{"compound": "monoclinic Zn2Si2AsP3", "space_group": "C2, no. 5", "system": "Si antisite on the Zn site, in the growth regime where the defect forms most readily", "method": "r2SCAN with HSE06 band edges", "E_f(q = +2, EF = E_VBM) [eV]": -0.68, "E_f(q = +1, EF = E_VBM) [eV]": 0.57, "E_f(q = 0, EF = E_VBM) [eV]": 2.25, "E_f(q = -1, EF = E_VBM) [eV]": 4.49, "E_f(q = -2, EF = E_VBM) [eV]": 6.96}
{"compound": "C3H4AgN3", "space_group": "Pna21", "system": "holes", "method": "r2SCAN + SOC", "900 K Seebeck coefficient when doped to 1e+18 carriers per cubic centimeter [uV/K]": 797, "900 K Seebeck coefficient when doped to 1e+19 carriers per cubic centimeter [uV/K]": 599, "900 K Seebeck coefficient when doped to 1e+20 carriers per cubic centimeter [uV/K]": 400, "900 K Seebeck coefficient when doped to 1e+21 carriers per cubic centimeter [uV/K]": 201}
{"compound": "orthorhombic Rb3AuPb4", "space_group": "Pmmn, no. 59", "system": "(100) face, top layer Pb, then Rb3AuPb2, from the bulk band edges", "method": "r2SCAN", "surface ionisation energy [eV]": 3.29}
{"compound": "Ta5NbSn2", "space_group": "P-4m2", "method": "r2SCAN", "plasma frequency ωp [eV]": 3.68, "RMS Fermi velocity [×10⁵ m/s]": 2.87, "ρλ [×10⁻¹⁶ Ω m²]": 11.5, "minimum plasma frequency [eV]": 3.65, "ħω_p (max) [eV]": 3.69, "resistivity scaling figure of merit ρλ for the best axis [×10⁻¹⁶ Ω m²]": 11.3}
{"compound": "C8H20Cl4CuN2O4", "space_group": "P21/c", "method": "r2SCAN+rVV10", "E above hull [meV per atom]": 95, "E_coh [eV atom⁻¹]": 4.11, "density [g/cm^3]": 1.75}
{"compound": "Li3AlH6", "space_group": "R-3", "method": "r2SCAN", "E above hull [meV per atom]": 0.0, "E_coh [eV atom⁻¹]": 2.57, "density [g/cm^3]": 1.03, "observed": "density 1.02 g/cm³"}
{"compound": "orthorhombic HRhS2", "space_group": "Pmn2_1, no. 31", "system": "under biaxial strain of -2% in the (010) plane", "method": "r2SCAN+D3(BJ)", "V/N [Å^3/atom]": 15.4}
{"compound": "SrY2PtO6", "space_group": "P21/c", "method": "r2SCAN", "electron effective mass m* [m_e]": 2.20}
{"compound": "CsCl-type PdAl", "method": "r2SCAN", "shear modulus G [GPa]": 60, "modulus of elasticity [GPa]": 161}
{"compound": "tetragonal La3LuAu4O4", "space_group": "I4mm, no. 107", "method": "HSE06", "wavenumber of the lowest-lying optical phonon at the Brillouin zone centre (negative if imaginary) [cm^-1]": 16.41}
{"compound": "tetragonal Zr4Ni3Al16", "space_group": "P4/mmm, no. 123", "method": "r2SCAN", "wavelength of the reflectance dip [nm]": 390, "dip reflectivity R_dip [%]": 48}
{"compound": "tetragonal ScGa2", "space_group": "I4_1/amd, no. 141", "method": "r2SCAN", "width of the hyperbolic region [eV]": 0.00, "average interband ε₂ between 800 and 2500 nm": 49}